Simulation summary

formula & space group & theory & spin-spiral energy gain over the lowest collinear state from the generalized Bloch theorem [meV per magnetic atom] & spin-spiral period from the generalized Bloch theorem [Å] \\
\hline
AsF$_{5}$MnSr$_{3}$ & No. 186 & LDA+U, by the generalised Bloch theorem & 6.9 & 6 \\